SCAN+rVV10 predicts that HfZrPt<sub>2</sub>Se<sub>4</sub>Te<sub>4</sub> (Cm) has a conventional cell volume (24 atoms) of 617.3 Å³.